{"compound": "CuAu2", "space_group": "C2/m", "method": "DFT-r2SCAN", "ΔH_f [eV/atom]": -0.03}
{"compound": "LaGaTeO6", "space_group": "P-31c", "method": "DFT-r2SCAN", "ΔH_f [eV/atom]": -2.24}